DFT results

Cu5MnO4 in P21/c | r²SCAN+U | formation energy: -0.88 eV/atom
Fe2NiAlC in P4/mmm, tetragonal | DFT-PBEsol | formation energy: -0.24 eV/atom
TiW2NbSi4 in Pmm2, orthorhombic | vdW-DF (remark: doubtful: it includes the strain energy of another functional's geometry) | formation energy: -0.05 eV/atom
La2Au3Si in Pmm2, orthorhombic | DFT-r2SCAN | formation energy: -0.89 eV/atom
Y3Sc3C2 in C2, monoclinic | DFT-HSE06 (remark: doubtful: it includes the strain energy of another functional's geometry) | formation energy: -0.30 eV/atom
dimorphite (tetraarsenic trisulfide) | OFR2 | formation energy: -0.10 eV/atom
ordered Ta0.25Nb1.75Pt in I4mm, tetragonal | PET-OMat-S (machine-learned potential) | formation energy: -0.37 eV/atom
Ta4CoP in P4/mcc, tetragonal | r²SCAN+rVV10 (remark: doubtful: it includes the strain energy of another functional's geometry) | formation energy: -0.49 eV/atom
Ba4FePaO8 in Cmmm, orthorhombic | DFT-r2SCAN | formation energy: -3.00 eV/atom
Hf2Al in I4/mcm | DFT-HSE06 (remark: doubtful: it includes the strain energy of another functional's geometry) | formation energy: -0.31 eV/atom
RbHgPuSe3 in Cmcm, orthorhombic | r²SCAN+rVV10 | formation energy: -1.31 eV/atom
Zr3NiAu2Al3 in P-62m | DFT-r2SCAN | formation energy: -0.72 eV/atom
YTi2Pt2 in I4/mmm | DFT-r2SCAN | formation energy: -0.97 eV/atom
Mg2Ga in Pnma | DFT-r2SCAN | formation energy: -0.14 eV/atom; vs observed: Mg2Ga (P-62c): formation enthalpy -35.1 kJ/mol (referred to solid Mg and solid Ga)
KScTe2 in R-3m, rhombohedral | SevenNet-0+D3(BJ) (machine-learned potential) | formation energy: -1.30 eV/atom
Li2RuBr6 in R-3 | r²SCAN+rVV10 (remark: doubtful: it includes the strain energy of another functional's geometry) | formation energy: -1.18 eV/atom
ordered Mg0.25Cd0.5Hg0.25Te in P-42m, tetragonal | DFT-r2SCAN | formation energy: -0.59 eV/atom
tau-boride Ti3Co20B6 | DFT-r2SCAN | formation energy: -0.27 eV/atom
LiP in P21/c | DFT-r2SCAN | formation energy: -0.61 eV/atom
LiC2N3 in Cmcm, orthorhombic | PET-MAD-S 1.6+D3(BJ) (machine-learned potential) | formation energy: -0.19 eV/atom
PdAlTe4 in C2/m, monoclinic | DFT-r2SCAN | formation energy: -0.33 eV/atom
NaZnSH in R-3m, rhombohedral | DFT-PBEsol | formation energy: -0.64 eV/atom
ordered KSn0.5Ge0.5As0.5Sb0.25P0.25 in Pm, monoclinic, 2 + 2 superlattice | DFT-PBEsol | formation energy: -0.31 eV/atom
anti-CdCl2-type diyttrium carbide | RPBE | formation energy: -0.30 eV/atom